{"compound": "α-zirconium disulfate", "method": "r2SCAN", "total (electronic + ionic) dielectric constant": 11.1}
{"compound": "MgHgSi₂As₄", "space_group": "I-4", "method": "PBEsol", "remark": "doubtful", "total (electronic + ionic) dielectric constant": 17.0}
{"compound": "tetragonal perovskite TiSnO₃", "space_group": "P4mm", "method": "r2SCAN", "total (electronic + ionic) dielectric constant": 57.7}
{"compound": "HfSiGe2O8", "space_group": "Cmmm", "method": "PBEsol", "remark": "doubtful: two programs disagree under PBEsol", "total (electronic + ionic) dielectric constant": 36.2}
{"compound": "Na2ZnSiO4", "space_group": "Pc", "method": "r2SCAN", "total (electronic + ionic) dielectric constant": 5.8}
{"compound": "Ba2Ag(PO4)2", "space_group": "C2/m", "method": "r²SCAN and HSE06", "total (electronic + ionic) dielectric constant": 7.1}
{"compound": "alpha-potassium octahydridotriborate", "method": "r2SCAN", "total (electronic + ionic) dielectric constant": 5.3}
{"compound": "NaAl(AsO₄)F", "space_group": "C2/c", "method": "r2SCAN", "total (electronic + ionic) dielectric constant": 7.2}
{"compound": "InGa3Al2N6", "space_group": "P3m1", "method": "PBEsol", "remark": "doubtful", "total (electronic + ionic) dielectric constant": 10.5}
{"compound": "Ba₃SrTa₂O₉", "space_group": "P6₃/m", "method": "PBEsol", "total (electronic + ionic) dielectric constant": 19.9}
{"compound": "Sr₃GeO", "space_group": "Imma", "method": "r²SCAN and r²SCAN+rVV10", "total (electronic + ionic) dielectric constant": 28.2}
{"compound": "AgNiO(AsO₄)", "space_group": "P-1", "method": "r²SCAN+U and HSE06", "total (electronic + ionic) dielectric constant": 14.5}
{"compound": "Mg2Zn5S7", "space_group": "R3m", "method": "PBEsol", "total (electronic + ionic) dielectric constant": 8.4}
{"compound": "Sr₂Cu₂ZnO₂Se₂", "space_group": "I4/mmm", "method": "r2SCAN", "total (electronic + ionic) dielectric constant": 17.2}
{"compound": "Sr₂Cu₃O₄Cl₂", "space_group": "I4/mmm", "method": "PBEsol+U", "total (electronic + ionic) dielectric constant": 10.6}
{"compound": "CsNbSBr₄", "space_group": "C2", "method": "r2SCAN", "total (electronic + ionic) dielectric constant": 6.5}